Computed values

According to r²SCAN+rVV10 with independent particles and HSE06's gap, at long wavelengths, rubidium tin iodide [R3c, No. 161] has an independent-particle birefringence Δn in the long-wavelength limit of 0.049 and a static refractive index in the independent-particle approximation of 2.54.

At the r²SCAN with independent particles and r²SCAN's gap, at long wavelengths level, KGeSiH [P63mc] shows an independent-particle birefringence Δn in the long-wavelength limit of 0.603 and a static refractive index in the independent-particle approximation of 2.85.

At the r²SCAN with independent particles and G0W0's gap, at long wavelengths level, Ba2TiSnO6 [R-3m, No. 166] shows an independent-particle birefringence Δn in the long-wavelength limit of 0.006 and a static refractive index in the independent-particle approximation of 2.09.

According to r²SCAN with independent particles and HSE06's gap, at long wavelengths, ScTa2O2N3 [Cmcm] has an independent-particle birefringence Δn in the long-wavelength limit of 0.429 and a static refractive index in the independent-particle approximation of 2.54.

At the r²SCAN with independent particles and HSE06's gap, at long wavelengths level, K2Ti2O5 [C2/m] shows an independent-particle birefringence Δn in the long-wavelength limit of 0.132 and a static refractive index in the independent-particle approximation of 1.83.

According to r²SCAN with independent particles and HSE06's gap, at long wavelengths, Rb3SnP3S8 [Cmcm, No. 63] has an independent-particle birefringence Δn in the long-wavelength limit of 0.252 and a static refractive index in the independent-particle approximation of 2.22.

At the r²SCAN with independent particles and HSE06's gap, at long wavelengths level, HfZrO2Se2 [R3, No. 146] shows an independent-particle birefringence Δn in the long-wavelength limit of 0.000.

At the r²SCAN with independent particles and HSE06's gap, at long wavelengths level, Ba5Hf3Sb2O15 [C2/m] shows an independent-particle birefringence Δn in the long-wavelength limit of 0.026 and a static refractive index in the independent-particle approximation of 2.07.

At the r²SCAN+rVV10 with independent particles and HSE06's gap, at long wavelengths level, Cu2ZrBr6 [P-3, No. 147] shows an independent-particle birefringence Δn in the long-wavelength limit of 0.216 and a static refractive index in the independent-particle approximation of 2.21.

According to r²SCAN+rVV10 with independent particles and HSE06's gap, at long wavelengths, CsBrCl4 [I4/mcm] has an independent-particle birefringence Δn in the long-wavelength limit of 0.270 and a static refractive index in the independent-particle approximation of 1.96.